| Crystal | Space group | Case | Method | Remark | Result |
|---|---|---|---|---|---|
| BaAu2GeSe2S2 | C2, no. 5 | - | r2SCAN + SOC | The undoped crystal's own electrons and holes change the coefficient by 10 μV/K or more up to 10¹⁸ per cm³ at 900 K, and the second set's often at heavier doping and lower temperature too. Those values hang on the gap, and on giving electrons and holes the same relaxation time. r2SCAN usually makes a gap too narrow. HSE06 gives these bands a gap of 1.38 eV | Seebeck coefficient S of the undoped material in its most conductive direction at 600 K 205 μV K⁻¹; Seebeck coefficient S of the undoped material in its most conductive direction at 900 K 157 μV K⁻¹; intrinsic S at T = 600 K along the principal axis with the second-largest σ -97 μV K⁻¹; intrinsic S at T = 900 K along the principal axis with the second-largest σ -60 μV K⁻¹; zero-doping Seebeck coefficient at 600 K in the third most conductive principal direction -594 μV K⁻¹; zero-doping Seebeck coefficient at 900 K in the third most conductive principal direction -410 μV K⁻¹ |
| Cs3Cr2I9 | R-3c | - | r2SCAN+U+rVV10 | - | calculated band-gap energy 1.20 eV |
| Cd(SeH)Br | C2/m | - | r2SCAN+rVV10 | elastically unstable | elastic constant C11 19.6 GPa; elastic constant C12 2.5 GPa; elastic constant C13 6.6 GPa; elastic constant C22 36.1 GPa; elastic constant C23 7.3 GPa; elastic constant C33 17.7 GPa |
| chalcopyrite AgGaSe2 | - | selenium-on-gallium antisite defect (Se(Ga)), under the most favorable growth conditions for the defect | r2SCAN+rVV10 with HSE06 band edges | - | formation energy E_f of the defect with charge +1 for a Fermi level at the top of the valence band 1.23 eV; formation energy E_f of the defect with charge 0 for a Fermi level at the top of the valence band 1.71 eV; formation energy E_f of the defect with charge -1 for a Fermi level at the top of the valence band 2.44 eV; formation energy E_f of the defect with charge -2 for a Fermi level at the top of the valence band 3.85 eV; formation energy E_f of the defect with charge -3 for a Fermi level at the top of the valence band 5.54 eV |
| TlSrNbS4 | P21/m, no. 11 | - | r2SCAN+rVV10 | - | V_zz at the Nb nucleus -4.00 ×10²¹ V/m²; EFG asymmetry parameter η at the Nb site 0.58; absolute value of the nuclear quadrupole coupling constant of niobium 30.9 MHz; highest Nb NQR frequency 5.01 MHz |
| Ba4BiZr2SbO12 | R3 | - | an independent-particle absorption spectrum (r2SCAN, shifted to HSE06's gap) | - | calculated absorption onset offset E_onset − E_g 0.06 eV; 589 nm birefringence 0.020; refractive index n (λ = 589 nm) 2.15 |
| LaYAuZn | P4mm | neutral Y vacancy, 32-atom cell, from the pure elements | HSE | doubtful: it includes the strain energy of another functional's geometry | ΔE_f 1.57 eV |
| SrGaSi | P-6m2, no. 187 | - | r²SCAN | - | average volume per atom 23.9 Å3/atom |